DFT results

P6̄2m TaN (112̄0) with a Fm3̄m Pt (100) overlayer; r2SCAN+rVV10; shortest distance across the interface: 2.00 Å
I4/mmm Sr₄As₂O (101) with a Fm3̄m LaTe (100) overlayer; r2SCAN+rVV10; shortest distance across the interface: 3.08 Å; interface dipole barrier: 1.28 eV
P6₃/mmc BN (0001) with a Cmce Ga (100) overlayer, fit 2; r2SCAN+rVV10; shortest distance across the interface: 3.40 Å; interface dipole barrier: 0.528 eV
C2/m Zn₂V₂O₇ (021) with a Fd3̄m LaRh₂ (110) overlayer; r2SCAN+rVV10; shortest distance across the interface: 2.23 Å; interface dipole barrier: -2.75 eV
Fm3̄m Ag (100) with a Cmcm HfSi₂ (010) overlayer, fit 3; r2SCAN+rVV10; shortest distance across the interface: 2.49 Å
C2/m MgV₂O₆ (101̄) with an Im3̄m Li (100) overlayer; r2SCAN+rVV10; shortest distance across the interface: 1.74 Å; interface dipole barrier: -2.07 eV
F4̄3m AlAs (110) with a Fm3̄m LaBi (100) overlayer; r2SCAN+rVV10; shortest distance across the interface: 2.74 Å; interface dipole barrier: -0.609 eV
I4/mcm Cr5B3(101) on P21/m HfSe3(001); r2SCAN+rVV10; shortest distance across the interface: 1.98 Å; interface dipole barrier: -0.18 eV
Pm3̄m BaZrO₃ (100) with a P4/mmm NbRu (111) overlayer, fit 2; r2SCAN+rVV10; shortest distance across the interface: 2.06 Å; interface dipole barrier: 0.502 eV
I4/mmm In(001) on C2/m Ni3Sn4(100); r2SCAN+rVV10; shortest distance across the interface: 2.51 Å
R3̄m RbLaS₂ (0001) with an Im3̄m Ta (110) overlayer; r2SCAN+rVV10; shortest distance across the interface: 3.72 Å; interface dipole barrier: 2.45 eV
Fm3̄m Ag (111) with an I4₁md TaAs (001) overlayer; r2SCAN+rVV10; shortest distance across the interface: 2.76 Å
P3̄m1 CaMg₂Bi₂ (101̄1) with a Cmcm TaB (111) overlayer; r2SCAN+rVV10; shortest distance across the interface: 2.23 Å
P6₃mc ZnS (0001)A [4H polytype] with an Im3̄m Mo (111) overlayer; r2SCAN+rVV10; shortest distance across the interface: 2.36 Å; interface dipole barrier: -0.910 eV
P6̄2m CaAgP (101̄0) with a Fm3̄m Ag (110) overlayer; r2SCAN+rVV10; shortest distance across the interface: 2.70 Å; interface dipole barrier: 0.589 eV
Pnna GeAsSe (001) with an I4/mmm HfH₂ (112) overlayer; r2SCAN+rVV10; shortest distance across the interface: 2.61 Å; interface dipole barrier: -1.36 eV
Pnma PdSi(011) on Ia-3 Dy2O3(110); r2SCAN+rVV10; shortest distance across the interface: 1.70 Å; interface dipole barrier: 2.82 eV
I4/mmm NbGa3(001) on P4mm PbTiO3(210); r2SCAN+rVV10; shortest distance across the interface: 2.02 Å; interface dipole barrier: 0.53 eV
I4̄2d AgGaS₂ (101) with a P6̄m2 TaN (101̄0) overlayer; r2SCAN+rVV10; shortest distance across the interface: 2.04 Å; interface dipole barrier: -0.65 eV
P2₁/c SrNb₂O₆ (011) with a Fm3̄m YP (100) overlayer; r2SCAN+rVV10; shortest distance across the interface: 2.27 Å; interface dipole barrier: 1.40 eV
C2/c SrSiO₃ (111̄) with a P2₁2₁2 Pd₇Se₄ (010) overlayer; r2SCAN+rVV10; shortest distance across the interface: 2.11 Å; interface dipole barrier: 0.641 eV
P2₁/m PbTi₃O₇ (001) with a Pm3̄m TiRu (111) overlayer; r2SCAN+rVV10; shortest distance across the interface: 1.93 Å; interface dipole barrier: 0.52 eV
P3̄m1 La₂O₃ (0001) with a Pnma Cr₃C (010) overlayer; r2SCAN+rVV10; shortest distance across the interface: 1.87 Å; interface dipole barrier: 1.85 eV
P21/c Co2Al9(101) on P42/nmc ZrO2(101); r2SCAN+rVV10; shortest distance across the interface: 1.80 Å